DFT results

Q: What does hybrid DFT (HSE06) give for VWGe4 (C2/m)?
A: The unit cell volume is 175.2 Å³, the number of atoms in the cell is 12 and the volume per atom is 14.60 Å³.

Task: estimate the DFT (PBEsol) result for Ba2VCrO6 (P4/mmm).
Answer: volume of the unit cell 119.5 Å³ and number of atoms in the cell 10

Q: What does DFT (PBEsol) give for VMoIrRh (Pmmm)?
A: The conventional cell volume (Z = 1) is 55.48 Å³.

Q: What does hybrid DFT (HSE06) give for TiV2O6 (Cm)?
A: The volume of the unit cell is 194.9 Å³, the number of atoms in the cell is 18 and the volume per atom is 10.83 Å³.

Q: What does DFT (r2SCAN) give for Hf5Al4 (P63/mcm)?
A: The cell volume V is 343.9 Å³, the number of atoms in the cell is 18 and the volume per atom is 19.10 Å³.

Q: What does r2SCAN+rVV10 give for La3CAs (Cmcm)?
A: The unit cell volume is 507.6 Å³ and the number of atoms in the cell is 20.

Task: estimate the hybrid DFT (HSE06) result for Pd4AuSn (C2/m).
Answer: unit-cell volume (12 atoms) 193.0 Å³ and volume per atom 16.08 Å³

Q: What does DFT (PBEsol) give for Li2CdGeSe2S2 (P1)?
A: The volume of the conventional unit cell (8 atoms) is 181.6 Å³ and the volume per atom is 22.70 Å³.

Q: What does DFT (PBEsol) give for Pb2TeO5 (C2/c)?
A: The volume of the conventional unit cell is 470.4 Å³, the number of formula units Z is 4 and the volume per atom is 14.70 Å³.

Q: What does r2SCAN+rVV10 give for AgCd2GaTe4 (I-42m)?
A: The volume of the conventional unit cell (16 atoms) is 517.4 Å³.

Task: estimate the MACE-MPA-0 (machine-learned potential) result for LaAgSb (I4_1md).
Answer: volume of the conventional unit cell 331.7 Å³, number of atoms in the cell 12 and volume per atom 27.64 Å³

Task: estimate the DFT (PBEsol) result for La3CoGa3Ge2 (P-62m).
Answer: cell volume V (9 atoms) 190.6 Å³ and volume per atom 21.18 Å³

Q: What does AM05 give for Ga4NP2As (Pmm2)?
A: The volume of the unit cell is 145.6 Å³ and the number of atoms in the cell is 8.

Q: What does rVV10 give for SrCaSc2N2O2 (Pm)?
A: The unit cell volume is 135.6 Å³ and the number of formula units Z is 1.

Q: What does r2SCAN+rVV10 give for KLiZnCl4 (P21/m)?
A: The unit cell volume (14 atoms) is 335.3 Å³.

Q: What does DFT (r2SCAN) give for ZrHg3 (Pm-3m)?
A: The cell volume (Z = 1) is 85.64 Å³.